{"formula": "Ca2Pt4GaSi3", "sg": "No. 115", "xc": "r²SCAN", "shear modulus [GPa]": 20.9, "Young's modulus [GPa]": 59.6, "Poisson ratio": 0.43, "density [g/cm³]": 9.53, "hydrostatic bulk modulus [GPa]": 132, "universal anisotropy index": 31}
{"formula": "Al12Si", "sg": "Im-3", "xc": "r²SCAN", "shear modulus [GPa]": 31, "Young's modulus [GPa]": 82}